First-principles data

BaIn(AsO4)2 (C2/m) / DFT-r2SCAN / MFA critical temperature T_c: 274 K / paramagnetic Curie–Weiss temperature: 274 K / spin wave (SW) bandwidth W_SW: 560 meV
Ag4InF8 (R-3m) / DFT-r2SCAN / MFA critical temperature T_c: 219 K / paramagnetic Curie–Weiss temperature: 102 K / spin wave (SW) bandwidth W_SW: 1800 meV